Simulation summary

With r2SCAN, we obtain for Ta3Nb3CN5 (Pm, No. 6) a unit cell volume (12 atoms) of 138.7 Å³. With mBEEF, we obtain for RbSr3ZnPAs2 (Pmm2, No. 25) a unit cell volume (8 atoms) of 293.8 Å³. Calculations on AgAlTe2 (P3m1, No. 156) with LAK yield a unit cell volume of 113.7 Å³ and a number of formula units Z of 1. Calculations on D023 HfAl3 with MACE-MPA-0 (machine-learned potential) yield a unit cell volume (16 atoms) of 270.7 Å³ and a volume per atom of 16.92 Å³. Calculations on ScAlO3 (R3c, No. 161) with PBE yield a unit cell volume (hexagonal axes) of 301.3 Å³ and a number of atoms in the cell of 30. With sX-LDA, we obtain for CsTlSe (P4/nmm, No. 129) a unit cell volume of 217.7 Å³, a number of formula units Z of 2 and a volume per atom of 36.29 Å³. Calculations on PdNi3GeSi (P3m1, No. 156) with r2SCAN yield a unit cell volume (6 atoms) of 72.12 Å³. Calculations on WSeO6 (R-3, No. 148) with r2SCAN yield a unit cell volume (hexagonal axes) of 260.2 Å³ and a number of atoms in the cell of 24. With PBE, we obtain for TaVO5 (P4/nmm, No. 129) a unit cell volume (14 atoms) of 188.1 Å³. With r2SCAN, we obtain for Y2IrAl8 (P4/mmm, No. 123) a unit cell volume of 203.2 Å³, a number of formula units Z of 1 and a volume per atom of 18.47 Å³. With MACE-MPA-0 (machine-learned potential), we obtain for ScTiNi5Pd (P4/mmm, No. 123) a unit cell volume of 103.2 Å³, a number of formula units Z of 1 and a volume per atom of 12.90 Å³. With r2SCAN, we obtain for clausthalite (PbSe) a unit cell volume of 235.9 Å³ and a number of formula units Z of 4. With LDA, we obtain for Mg3P2 (Pn-3m, No. 224) a unit cell volume of 214.3 Å³, a number of atoms in the cell of 10 and a volume per atom of 21.43 Å³. Calculations on cubic antiperovskite Sr3NBi with LDA yield a unit cell volume (5 atoms) of 133.1 Å³. Calculations on Ag24TeS7F8 (R3, No. 146) with r2SCAN yield a unit cell volume (hexagonal axes) of 2171 Å³, a number of formula units Z of 3 and a volume per atom of 18.09 Å³. Calculations on MgAg2GeS4 (I-4, No. 82) with PBEsol yield a unit cell volume of 347.8 Å³ and a number of atoms in the cell of 16. Calculations on NaMgGaP2 (P3m1, No. 156) with HSEsol yield a unit cell volume of 101.8 Å³ and a number of atoms in the cell of 5. With r2SCAN, we obtain for K2(N3)Br (P4/mbm) a unit cell volume (Z = 2) of 257.2 Å³ and a volume per atom of 21.43 Å³. Calculations on YSc2In2N5 (Cm, No. 8) with PBEsol yield a unit cell volume of 247.2 Å³, a number of atoms in the cell of 20 and a volume per atom of 12.36 Å³. With HISS, we obtain for MnCo2Tl3 (P4/mmm, No. 123) (remark: doubtful) a unit cell volume of 124.4 Å³ and a number of formula units Z of 1. With r2SCAN, we obtain for CaPr2Cu4P4 (P-3m1) a unit cell volume (11 atoms) of 204.7 Å³ and a volume per atom of 18.61 Å³. Calculations on Sc2NiSi (Fm-3m, No. 225) with r2SCAN+rVV10 yield a unit cell volume of 263.8 Å³ and a number of atoms in the cell of 16. Calculations on C16H18NPS2 (P-1, No. 2) with r2SCAN+rVV10 yield a unit cell volume (Z = 2) of 777.5 Å³. With PET-MAD-S 1.6 (machine-learned potential), we obtain for Ba2SnTe5 (Cm) a unit cell volume (Z = 2) of 630.0 Å³. Calculations on NbSn (P213, No. 198) with PBEsol yield a unit cell volume of 157.1 Å³ and a number of atoms in the cell of 8. Calculations on HgZn2PAs (P4mm, No. 99) with LDA yield a unit cell volume of 100.5 Å³, a number of atoms in the cell of 5 and a volume per atom of 20.11 Å³. With r2SCAN, we obtain for YNi2Al3 (Cmcm, No. 63) a unit cell volume (Z = 4) of 382.6 Å³. With PET-OMAD-S (machine-learned potential), we obtain for Zn3GaN4 (P-43m, No. 215) a unit cell volume (Z = 1) of 92.22 Å³. Calculations on Ta2NbGe2 (P4/mbm, No. 127) with HSE06 yield a unit cell volume of 164.8 Å³ and a number of formula units Z of 2. Calculations on Hf5O2 (C2/c, No. 15) with r2SCAN yield a unit cell volume (Z = 4) of 455.3 Å³. Calculations on Cd2HgMg2S5 (R3m, No. 160) with HISS yield a unit cell volume (hexagonal axes, 30 atoms) of 723.8 Å³. Calculations on AgHfF6 (C2/m, No. 12) with r2SCAN+rVV10 yield a unit cell volume of 277.0 Å³ and a number of atoms in the cell of 16.